Computed values

Q: What does MACE-MPA-0 (machine-learned potential) give for tetragonal LiZn2InO4 (space group I-42m)?
A: The bulk modulus B0 is 90 GPa.

Task: estimate the DFT-r2SCAN result for orthorhombic La4AgAuN (space group Cmcm).
Answer: bulk modulus B0 63 GPa

Task: estimate the DFT-r2SCAN result for Ca8AgSn2 (space group C2/m).
Answer: bulk modulus B0 27 GPa

Task: estimate the r²SCAN+rVV10 result for monoclinic Ga4As4H4IBr3 (space group Pm).
Answer: bulk modulus B0 27 GPa

Q: What does r²SCAN+U give for monoclinic MnTiO4 (space group P21/m)?
A: The bulk modulus B0 is 134 GPa.

Task: estimate the r²SCAN+rVV10 result for skutterudite Sn3Ir2Te3 (space group R-3).
Answer: bulk modulus B0 98 GPa

Task: estimate the DFT-r2SCAN result for tetragonal ScCu2 (space group I4/mmm).
Answer: bulk modulus B0 112 GPa

Task: estimate the DFT-r2SCAN result for orthorhombic TlCuZrS3 (space group Cmcm).
Answer: bulk modulus B0 47 GPa

Task: estimate the r²SCAN+U result for mullite-type NdMn2O5.
Answer: bulk modulus B0 170 GPa

Q: What does DFT-r2SCAN give for tetragonal Ca8Mg (space group I4/mmm)?
A: The bulk modulus B0 is 19 GPa.

Task: estimate the EAM (force field) result for orthorhombic ZrAg5 (space group Cmmm).
Answer: bulk modulus B0 98 GPa

Task: estimate the PET-OMat-S (machine-learned potential) result for tetragonal ZnIn2GeAs4 (space group I-42m) (on the lattice of ZnIn2SnAs4).
Answer: bulk modulus B0 41 GPa

Task: estimate the r²SCAN+rVV10 result for monoclinic HfTaTe4 (space group C2/m).
Answer: bulk modulus B0 31 GPa

Task: estimate the DFT (LDA) result for Zr7WB16 (space group P6/mmm).
Answer: bulk modulus B0 272 GPa

Task: estimate the r²SCAN+U+rVV10 result for triclinic Cu3Si4O10(OH)2·H2O (space group P1).
Answer: bulk modulus B0 76 GPa

Task: estimate the DFT-r2SCAN result for hexagonal HfZrP2 (space group P-6m2).
Answer: bulk modulus B0 147 GPa